GeSi3O8 (Pmmm) was studied in rev-vdW-DF2 (remark: doubtful: it includes the strain energy of another functional's geometry), where its ΔHf equals -2.6 eV/atom.
Within DFT (r2SCAN), CuAl8 (I4/mmm) is found to have a ΔHf of 0.0 eV/atom.
V₃Mo₃Si₂ (Pmm2) was studied in DFT (r2SCAN), where its ΔHf equals -0.5 eV/atom.
Within WC, MgCo2Si (Fm-3m) (remark: doubtful: it includes the strain energy of another functional's geometry) is found to have a ΔHf of -0.3 eV/atom.